SrCu₂O₃ (Cmmm) / r2SCAN linear response / magnon bandwidth from linear-response theory 427 meV / Curie-Weiss temperature from linear response -305 K / spin-wave velocity (linear response) 224.5 km s⁻¹